Simulation summary

compound	symmetry	case	theory	remark	result
BaCaMg2Ga2	P-3m1	-	r2SCAN meta-GGA	-	reflectance (450 nm) 52 %; reflectance (550 nm) 46 %; reflectance (633 nm) 52 %; reflectance (650 nm) 52 %
B2 GaCo	Pm3̄m	Al in dilute solid solution	r2SCAN meta-GGA	it replaces Ga; with a chemical potential of -0.38 eV for the replaced atom	heat of solution from its element -1.09 eV
Pt₃TiCa₂Si₄	P4̄m2	-	r2SCAN meta-GGA	-	field gradient Vzz (Ca) 1.00 ×10²¹ V/m²; field gradient's asymmetry (Ca) 0.51; quadrupole coupling size (Ca) 0.989 MHz; highest NQR line (Ca) 0.206 MHz; field gradient Vzz (Ti) 1.01 ×10²¹ V/m²; field gradient's asymmetry (Ti) 0.00
Au₂Mn	I4/mmm	-	r2SCAN meta-GGA	-	log moment slope with log volume 0.31; hydrostatic bulk modulus 128 GPa
LaCm2N3	C2/m	-	r2SCAN meta-GGA	-	electrons per atom (filled shells, Cm 5f) 7.1; band centre from the Fermi level (filled shells, Cm 5f) -2.53 eV; electrons per atom (filled shells, N 2p) 4.0; band centre from the Fermi level (filled shells, N 2p) -2.33 eV
ZnBe5N4	R3m	-	r2SCAN meta-GGA	-	net moment 0.0 μB per atom
Al₃ZnSr	I4̄m2	-	r2SCAN meta-GGA	-	energy of formation -0.3 eV per atom
Sc₂SeS₂	Immm	-	r2SCAN+rVV10	-	volume 23 Å³ per atom
Ga3AlSb4	P-43m	holes	HSE06+SOC	-	Seebeck coefficient at 600 K (doping 1e+18 per cm³) 494 μV/K; Seebeck coefficient at 600 K (doping 1e+19 per cm³) 300 μV/K; Seebeck coefficient at 600 K (doping 1e+20 per cm³) 132 μV/K
Ni₆SiO₈	Fm3̄m	temperature: 300	HSE06 hybrid DFT	without scattering by spins	lattice thermal conductivity in its best direction at 300 K by the Boltzmann equation in HSE06 15.31 W/(m K); mean lattice thermal conductivity with one isotope of each element at 300 K by the Boltzmann equation in HSE06 15.56 W/(m K); lattice thermal conductivity along a at 300 K by the Boltzmann equation in HSE06 15.31 W/(m K); lattice thermal conductivity along b at 300 K by the Boltzmann equation in HSE06 15.31 W/(m K); lattice thermal conductivity along c at 300 K by the Boltzmann equation in HSE06 15.31 W/(m K)
RuCeH₄	Cmcm	-	r2SCAN meta-GGA	-	site moments (Ce) 0.99 μB
δ-NbN(100)/Mo₂N(001) stack	-	-	r2SCAN+rVV10	-	work of separation 3.27 J/m²; shortest distance across 2.16 Å; contact potential -0.410 eV
monoclinic HfO₂	P2₁/c	defect pair of the F interstitial and a C-for-O substitution	r2SCAN meta-GGA	C_O–F_i(+3) can rearrange into a lower defect; C_O–F_i(+1) can rearrange into a lower defect; C_O–F_i can rearrange into a lower defect	transition level above valence band (+3/+1) 1.98 eV
GaAu₂BSe₄	Ama2	-	DFT (PBEsol)	-	density 7.550 g/cm³; mean distance to the nearest neighbour 2.237 Å; lattice constant a 8.056 Å; lattice constant b 8.042 Å; lattice constant c 10.73 Å; mean distance from the Au site to its 4 nearest neighbours 2.569 Å
Y4ZrAg5	P4/mmm	-	r2SCAN meta-GGA	-	nearest neighbours (Zr–Ag) 3.00 Å; nearest neighbours (Y–Ag) 3.13 Å
Sr₃Si₂As₄	C2/c	Se-for-As substitution, crystallographic site 8f, atomic coordinates (0.24, 0.43, 0.25)	HSE06 hybrid DFT	-	transition level above valence band (+1/0) 1.47 eV; transition level below conduction band (+1/0) 0.03 eV
C₅H₄O₂N₂	P2₁	-	r2SCAN+rVV10	-	mean electron mass 7.30 electron masses
CsCl-type RuSi	-	-	PET-MAD-S 1.6 (machine-learned potential)	-	volume 12 Å³ per atom
MoSe₂(0001) covered by NaBiO₃(0001)	-	-	r2SCAN+rVV10 with HSE06 band edges	-	valence offset (film less substrate) -2.25 eV; conduction offset (film less substrate) -1.02 eV
Ca₂N₂S	C2/c	uniaxial strain ∥ [010]: +1.6%, transverse dimensions constant	r2SCAN meta-GGA	without LO-TO splitting	top optical phonon 1579 cm⁻¹
Pt₂AgTe₃	P3̄m1	-	r2SCAN meta-GGA	-	bulk modulus 52 GPa
ReTlOCl₄	C2/m	-	r2SCAN+rVV10	-	exfoliation energy 15.8 meV/Å²; exfoliation energy 63 meV/atom; layer ionisation energy 6.66 eV
SnTi₃O	Pm3̄m	-	r2SCAN meta-GGA	-	density 6.21 g/cm³; energy above competing phases 92 meV/atom; cohesive energy 5.30 eV/atom; states at Fermi level 0.74 per eV per atom
Y3PbC	Pm-3m	-	DFT (PBEsol)	-	volume 23 Å³ per atom
Sc₅Ge₃	P6₃/mcm	-	r2SCAN meta-GGA	-	states at the Fermi level 0.55 per eV per atom
Nb2Pd3	I4/mmm	-	r2SCAN meta-GGA	-	elastic constant (C11) 318 GPa; elastic constant (C12) 102 GPa; elastic constant (C13) 157 GPa; elastic constant (C33) 286 GPa; elastic constant (C44) 104 GPa; elastic constant (C66) 26.5 GPa
C₁₆H₁₂NiO₁₂	P1̄	-	r2SCAN+rVV10	-	bulk modulus 31 GPa
Al₅CuNiBa	Imm2	-	r2SCAN meta-GGA	-	permittivity at 633 nm (ε1) 2.6; permittivity at 633 nm (ε2) 24
(1 0 2)-oriented Ni₂Te surface	P4/nmm	non-spin-polarized	r2SCAN+rVV10	-	surface energy 0.6 J/m²
FeMgAc₂O₆	C2/m	-	r2SCAN+U	-	mean spins with what they induce (Fe) 4 μB
OsSrF₆	R3̄m	-	r2SCANh	-	net moment 0.2 μB per atom
AlPtNb₂	P4/mmm	-	r2SCAN meta-GGA	-	interband ε2 (0.5 eV) 124; interband ε2 (0.75 eV) 79; interband ε2 (1 eV) 42; interband ε2 (1.25 eV) 25; interband ε2 (1.5 eV) 23; interband ε2 (2 eV) 20